Simulation summary

## VMo$_{2}$C$_{2}$ (Cmcm)
r2SCAN results
total spin moment: 0.00 μB/formula unit